Simulation summary

At the r2SCAN+rVV10 level, ordered Sr$_3$Sb$_{1.5}$As$_{0.5}$ in P2$_1$/c, No. 14 shows an energy above the ground-state hull of 61 meV/atom, an E$_{coh}$ per atom of 3.53 eV/atom, a ρ of 4.08 g/cm3 and a formation energy with SOC of -1.221 eV/atom.

At the r2SCAN+rVV10 level, CuNa$_2$Br$_4$ in C2/m, No. 12 shows an energy above the ground-state hull of 41 meV/atom, an E$_{coh}$ per atom of 2.93 eV/atom and a ρ of 3.75 g/cm3.

At the r2SCAN+rVV10 level, C$_{18}$H$_{22}$Cl$_4$N$_{10}$O$_3$Re$_2$ in C2/m, No. 12 shows an energy above the ground-state hull of 286 meV/atom, an E$_{coh}$ per atom of 4.73 eV/atom, a ρ of 2.32 g/cm3 and a formation energy with SOC of -0.189 eV/atom.

According to r2SCAN+U, In$_2$MnO$_5$ in Pnma, No. 62 has an energy above the ground-state hull of 36 meV/atom and a ρ of 6.65 g/cm3.

According to r²SCAN, MgNa$_2$GeSe$_4$ in I$\bar{4}$2m, No. 121 has an energy above the ground-state hull of 19 meV/atom, an E$_{coh}$ per atom of 3.26 eV/atom and a ρ of 4.00 g/cm3.

At the r2SCAN+rVV10 level, C$_{20}$H$_{10}$F$_{10}$ in P$\bar{1}$, No. 2 shows an energy above the ground-state hull of 324 meV/atom, an E$_{coh}$ per atom of 5.18 eV/atom and a ρ of 1.81 g/cm3.

At the r2SCAN+rVV10 level, C$_{18}$H$_{14}$O in P2$_1$, No. 4 shows an energy above the ground-state hull of 279 meV/atom, an E$_{coh}$ per atom of 5.22 eV/atom and a ρ of 1.25 g/cm3.

At the r2SCAN+U+rVV10 level, MnNiCsCl$_6$ in C2, No. 5 shows an energy above the ground-state hull of 65 meV/atom and a ρ of 2.93 g/cm3.

At the r2SCAN+rVV10 level, Pu$_2$NpRb$_3$S$_6$ in C2/m, No. 12 shows an energy above the ground-state hull of 0.0 meV/atom, an E$_{coh}$ per atom of 4.72 eV/atom, a ρ of 5.71 g/cm3 and a formation energy with SOC of -1.921 eV/atom.

At the r2SCAN+rVV10 level, Bi$_3$AgSe$_5$ in C2/m, No. 12 shows an energy above the ground-state hull of 4 meV/atom, an E$_{coh}$ per atom of 3.09 eV/atom, a ρ of 7.61 g/cm3 and a formation energy with SOC of -0.303 eV/atom.

According to r2SCAN+rVV10, Rb6AuI3Cl2 in C2/m has an energy above the ground-state hull of 34 meV/atom, an E$_{coh}$ per atom of 2.94 eV/atom, a ρ of 3.80 g/cm3 and a formation energy with SOC of -1.607 eV/atom.

At the r2SCAN+rVV10 level, CdNa$_6$I$_8$ in Fm$\bar{3}$m, No. 225 shows an energy above the ground-state hull of 7 meV/atom, an E$_{coh}$ per atom of 2.63 eV/atom, a ρ of 4.10 g/cm3 and a formation energy with SOC of -1.298 eV/atom.